Simulation summary

## GaInYN3 (C2/m, monoclinic)
DFT-PBE results
cell volume V (24 atoms): 309.7 Å³